Computed values

formula & space group & theory & remark & result \\
\hline
cubic GaN & - & PBE+D3 & - & unit cell volume 93.72 Å³; number of atoms in the cell 8; volume per atom 11.72 Å³ \\
BiCa$_{2}$NZn & P4/mmm, tetragonal & PBEsol & - & unit cell volume (Z = 1) 100.6 Å³ \\
HfSbTe$_{4}$ & P2/m, monoclinic & r2SCAN+rVV10 & - & unit cell volume (6 atoms) 193.4 Å³ \\
GaLa$_{2}$Ni & R3m, rhombohedral & LDA & - & unit cell volume (hexagonal axes) 279.2 Å³; number of atoms in the cell 12; volume per atom 23.27 Å³ \\
CaNiPt3S5O3 & Cm & r²SCAN & not the ground state & unit cell volume (26 atoms) 488.0 Å³ \\
Al$_{3}$AsGa$_{3}$P$_{5}$ & Cm, monoclinic & WC & - & unit cell volume (Z = 2) 504.3 Å³ \\
Al$_{2}$InLi$_{3}$Se$_{6}$ & I-4, tetragonal & PBEsol & - & unit cell volume 1144 Å³; number of formula units Z 4 \\
AsGa$_{2}$P & Pmn2$_{1}$, orthorhombic & PET-OMat-S (machine-learned potential) & - & unit cell volume 178.2 Å³; number of formula units Z 2 \\
BaCaTi₂O₆ & Amm2 & PET-OMat-S+D3(BJ) (machine-learned potential) & - & unit cell volume 256.3 Å³; number of formula units Z 2 \\
AsIn$_{2}$N & P-4m2, tetragonal & MACE-MPA-0 (machine-learned potential) & - & unit cell volume 87.31 Å³; number of formula units Z 1; volume per atom 21.83 Å³ \\
HfZrSi2 & Pmc21 & PET-MAD-S 1.6 (machine-learned potential) & - & unit cell volume 138.5 Å³; number of atoms in the cell 8; volume per atom 17.31 Å³ \\
9R-SZn & - & r²SCAN & - & unit cell volume (hexagonal axes, Z = 9) 352.4 Å³; volume per atom 19.58 Å³ \\
In3AlAs4 & Amm2 & r²SCAN & - & unit cell volume 431.4 Å³; number of formula units Z 2 \\
CsNdTe$_{2}$ & P6$_{3}$/mmc, hexagonal & PBE & - & unit cell volume 338.4 Å³; number of formula units Z 2 \\
alpha-Co & P6$_{3}$/mmc, hexagonal & PBEsol & - & unit cell volume (2 atoms) 20.63 Å³ \\
N$_{2}$NbZr & C2/m, monoclinic & PET-OMAD-S (machine-learned potential) & - & unit cell volume 176.8 Å³; number of atoms in the cell 16 \\
Nb$_{2}$O$_{7}$Sn$_{2}$ & C2/m, monoclinic & optPBE-vdW & - & unit cell volume (Z = 2) 328.8 Å³; volume per atom 14.94 Å³ \\
Nb2WCN2 & P3m1 & PBE & - & unit cell volume 65.06 Å³; number of atoms in the cell 6 \\
Ba2PbTeO6 & R-3 & r2SCAN+rVV10 & - & unit cell volume (hexagonal axes) 481.2 Å³; number of atoms in the cell 30 \\
CuNpOSb & P4/nmm, tetragonal & r²SCAN & - & unit cell volume 145.3 Å³; number of formula units Z 2 \\
AlCu$_{2}$Nb$_{3}$ & P4/mmm, tetragonal & r²SCAN & - & unit cell volume (6 atoms) 92.43 Å³; volume per atom 15.41 Å³ \\
AgGaS2 & R3m & PBEsol & - & unit cell volume (hexagonal axes, 12 atoms) 222.7 Å³ \\
As$_{2}$BeNa$_{2}$ & P-42$_{1}$m, tetragonal & HSEsol & - & unit cell volume 186.8 Å³; number of atoms in the cell 10; volume per atom 18.68 Å³ \\
MgO$_{8}$TiV$_{2}$ & C2/m, monoclinic & HSE06 & - & unit cell volume (24 atoms) 290.9 Å³ \\
NbAu4Zn3 & P4/mmm & r²SCAN & - & unit cell volume (Z = 1) 128.7 Å³ \\
GePtZr & P4/nmm, tetragonal & PBEsol & - & unit cell volume 123.3 Å³; number of formula units Z 2; volume per atom 20.55 Å³ \\
Cd$_{5}$Sc$_{4}$Ta & P4/mmm, tetragonal & TM & doubtful: the cell isn't fully relaxed & unit cell volume 206.9 Å³; number of atoms in the cell 10 \\
Ag$_{3}$Sn & Pmmn, orthorhombic & PET-OMAD-S (machine-learned potential) & - & unit cell volume 144.8 Å³; number of atoms in the cell 8 \\
Au$_{4}$LaSc$_{2}$Si$_{4}$Y & C2/m, monoclinic & vdW-DF2 & - & unit cell volume 522.9 Å³; number of formula units Z 2 \\
L12 InPt$_{3}$ & Pm-3m, cubic & CHGNet 0.3.0 (machine-learned potential) & - & unit cell volume 66.47 Å³; number of formula units Z 1 \\
tetragonal MoO$_{2}$ & - & r2SCAN+U & - & unit cell volume (6 atoms) 69.36 Å³ \\
PbTe$_{2}$Zn & P4/mmm, tetragonal & PBEsol & - & unit cell volume (4 atoms) 114.0 Å³ \\